DFT results

## Cd3ZnS3Se (space group R3m, No. 160)
DFT-PBEsol results
density ρ: 6.180 g cm⁻³
average distance from each atom to its closest neighbor: 2.661 Å
unit-cell parameter a: 3.786 Å
cell length c: 37.53 Å
mean distance between the cadmium site and the 6 closest atoms: 2.728 Å

## Mg2Al2Se5 (space group P-3m1, No. 164), H at an interstitial site
r²SCAN+rVV10 with HSE06 band edges results
(+/-) charge transition level above the VBM: 0.89 eV
(+/-) charge transition level below the CBM: 1.24 eV

## AlCrO2(OH)2 (space group Pm, No. 6), temperature: 300, grain: 20
r²SCAN+U results
remark: without scattering by spins
lattice thermal conductivity along the most conductive direction at room temperature (BTE, r2SCAN+U): 42.28 W/mK
directionally averaged isotopically pure lattice thermal conductivity κ_lat at room temperature from the Boltzmann transport equation with r²SCAN+U: 32.73 W/mK
a-axis lattice thermal conductivity κ_lat at room temperature (r2SCAN+U, phonon BTE): 28.99 W/mK
r2SCAN+U phonon thermal conductivity in the b direction at room temperature from the Boltzmann transport equation: 42.28 W/mK
lattice thermal conductivity along the c axis at room temperature (BTE, r2SCAN+U): 25.95 W/mK

## NaGaO2 (space group R-3m)
DFT-HSE06 results
me*: 0.32 m_e

## C20H20Cu5N6O14 (space group P-1, No. 2)
r²SCAN+rVV10 results
C44: 7.9 GPa
C55: 12.8 GPa
C66: 22.6 GPa
C14: -0.7 GPa
C15: 5.0 GPa
C16: 18.9 GPa

## Co6NiTa2Sn2 (space group P3m1, No. 156)
DFT-PBEsol results
DOS within ~0.4 eV of EF: 1.105 states/eV per atom

## Na2Co(NO3)4 (space group P21/c)
r²SCAN+U results
ΔE to next VB (same spin): 0.00 eV
absolute energy difference between the majority- and minority-spin VBMs: 0.17 eV

## Tm4O4(BO3)Cl (space group P21/c, No. 14), N-for-O substitution, Wyckoff position 4e at (0.27, 0.11, 0.96)
r²SCAN with HSE06 band edges results
number of singly occupied orbitals in the +2 charge state: 1
number of singly occupied orbitals in the +1 charge state: 0.00
number of singly occupied orbitals in the 0 charge state: 1
number of singly occupied orbitals in the -1 charge state: 0.00

## Y2MgO (space group R-3m)
DFT-r2SCAN results
volume per atom: 21 Å^3/atom

## MoTlF6 (space group Fm-3m, No. 225)
WC results
volume per atom: 26 Å^3/atom

## K3VO(CO3)(O2)2 (space group Cm, No. 8)
DFT-r2SCAN results
maximum e31,f: 0.30 C/m²
highest piezoelectric harvester figure of merit: 1.5 GPa

## PdGeS4 (space group P2/m, No. 10), under 2 GPa pressure
optPBE-vdW results
minimum optical phonon frequency ω_min at the Γ point (imaginary modes negative): 121.0 1/cm

## Y12Ni5Ga (space group Immm)
DFT-r2SCAN results
C44: 23.7 GPa
C55: 26.6 GPa
C66: 18.8 GPa

## CuHg2AlTe4 (space group Pmn21, No. 31), at a temperature of 300 K
r²SCAN+rVV10 results
a-axis lattice thermal conductivity of a single 100 nm grain: 0.93 W/mK
lattice thermal conductivity κL of an individual 100 nm crystallite along the b axis: 0.49 W/mK
lattice thermal conductivity along the c axis within a single 100 nm grain: 0.58 W/mK

## Au3GeP7 (space group P21/m, No. 11), valence-band holes
r²SCAN with spin–orbit coupling results
remark: The undoped crystal's own electrons and holes change the coefficient by 10 μV/K or more up to 10²⁰ per cm³ at 300 K, up to 10²¹ at 600 K and up to 10²¹ at 900 K, and the second set's often at heavier doping and lower temperature too. Those values hang on the overlap, and on giving electrons and holes the same relaxation time. r2SCAN can close a real gap. HSE06 gives these bands no gap
S at carrier concentration 1e+18 cm⁻³ and T = 600 K: 9 uV/K
S at carrier concentration 1e+19 cm⁻³ and T = 600 K: 10 uV/K
S at carrier concentration 1e+20 cm⁻³ and T = 600 K: 19 uV/K
S at carrier concentration 1e+21 cm⁻³ and T = 600 K: 44 uV/K

## rhombohedral cadmium cyanamide (01-12)/hexagonal gallium nitride (11-20) heterojunction
r²SCAN+rVV10 with HSE06 band edges results
valence-band offset (CdCN2 minus GaN): 0.378 eV
conduction-band offset (CdCN2 minus GaN): 0.776 eV

## EuYBiAuO6 (space group P-1)
DFT-r2SCAN results
density ρ: 8.59 g cm⁻³
E_hull (compound itself excluded from the hull): 33 meV per atom
atomization energy per atom: 5.06 eV per atom
density of states at the Fermi level: 0.17 per eV per atom

## C16H8Cl2N6NiO4 (space group P-1)
DFT-HSE06 results
calculated direct gap Eg^dir: 1.84 eV

## cubic zirconium oxysulfide (100) on top of tetragonal Sr3Ti2O7(001)
r²SCAN+rVV10 results
work of interfacial separation: 2.08 J m-2
minimum distance across the interface d_min: 2.02 Å
interfacial dipole shift: 1.46 eV

## Sr2Bi3 (space group Immm, No. 71)
r²SCAN+rVV10 results
bare Drude plasma energy: 4.44 eV
lowest bare plasma energy over all polarisations: 1.22 eV
lowest plasmon energy: 10.83 eV
solar absorptivity of the opaque material: 50 %
luminous transmittance of a 10 nm thick film: 30 %
width of the hyperbolic frequency range: 0.67 eV

## LiMgZnBeScSe5 (space group P1, No. 1)
DFT-r2SCAN results
density ρ: 4.41 g cm⁻³
E_hull (compound itself excluded from the hull): 47 meV per atom
atomization energy per atom: 3.86 eV per atom

## Mg2ZrPd9 (space group P4/mmm)
DFT-r2SCAN results
DOS at the Fermi level: 0.82 per eV per atom

## CsGa4O(OH)3F8 (space group P1)
DFT-HSE06 results
calculated band gap Eg: 5.5 eV

## RhPt3Al4 (space group R3, No. 146)
DFT-r2SCAN results
N_4d(EF) of Rh in states/(eV·Rh atom): 0.64
N_5d(EF) of Pt in states/(eV·Pt atom): 0.30
N_3p(EF) of Al in states/(eV·Al atom): 0.37